| Crystal | Symmetry | Method | Result |
|---|---|---|---|
| Zr2As3Se | P4mm | DFT-r2SCAN | volume of the conventional unit cell 117.1 Å³; number of formula units Z 1 |
| TiLi4S4 | I-42m | DFT-PBE | unit cell volume 376.0 Å³; number of atoms in the cell 18 |
| Pd4ZrHf2As4 | Pm | DFT-r2SCAN | unit cell volume (11 atoms) 198.7 Å³; volume per atom 18.06 Å³ |
| Nb2TiEuN4 | P-3m1 | DFT-HSE06 | unit cell volume 89.76 Å³; number of formula units Z 1 |
| ZnIn14TcO24 | P-1 | DFT-r2SCAN | volume of the conventional unit cell 514.8 Å³; number of formula units Z 1; volume per atom 12.87 Å³ |
| Bi2Fe3Cr3 | P-6m2 | DFT-PBE | volume of the unit cell 128.6 Å³; number of formula units Z 1; volume per atom 16.08 Å³ |
| K2O6BrCl | R3m | SevenNet-0 (machine-learned potential) | unit cell volume (hexagonal axes) 557.5 Å³; number of formula units Z 3; volume per atom 18.58 Å³ |
| Tl3ScB2O6 | P-3m1 | DFT-r2SCAN | unit cell volume (Z = 1) 178.4 Å³ |
| LiO2I | C2/c | MACE-MPA-0 (machine-learned potential) | unit cell volume 224.5 Å³; number of atoms in the cell 16 |
| HfYNO2 | I212121 | optB88-vdW+U | conventional cell volume (Z = 4) 262.6 Å³ |
| PdHf2Sb3 | P-4m2 | DFT (LDA) | unit cell volume (6 atoms) 126.2 Å³ |
| Fr2ZnCdAs2 | Amm2 | DFT-HSE06 | unit cell volume 414.5 Å³; number of formula units Z 2; volume per atom 34.54 Å³ |